| Formula | Space group | Case | Theory | Remark | Surface energy [J/m²] |
|---|---|---|---|---|---|
| LiSrSb(101) surface | Pnma, no. 62 | - | r²SCAN | - | 0.67 |
| Mg(ClO4)2·2H2O(100) surface | C2/m, no. 12 | outermost layer O, subsurface O and 2 H | r2SCAN+rVV10 | - | 0.13 |
| CeRh2P2(112) surface | P4/nmm, no. 129 | outermost layer Rh, subsurface P | r²SCAN | - | 1.07 |
| zincblende BP(111) surface | F-43m, no. 216 | - | r²SCAN | may be polar | 2.73 |
| BeB2O4(101) surface | I-42d, no. 122 | - | r²SCAN | - | 0.88 |
| Ir3Si7(211) surface | Im-3m, no. 229 | outermost layer half a layer of Si, subsurface 2 Si | r²SCAN | - | 1.41 |
| LiSrCd4(10-13) surface | P6/mmm, no. 191 | - | r²SCAN | - | 0.64 |
| BaMoO3(SeO3) | P2_1/c, no. 14 | (011) slab, outermost layer O, subsurface half a layer of O and O | r²SCAN | - | 0.48 |